cesium magnesium tin phosphide (Cs₂Mg₃SnP₄) (Ibam, #72), temperature: 1200 | PET-MAD, by classical dynamics | mean linear thermal expansion from 300 K to 1200 K in dynamics under a universal potential: 22.9 10⁻⁶/K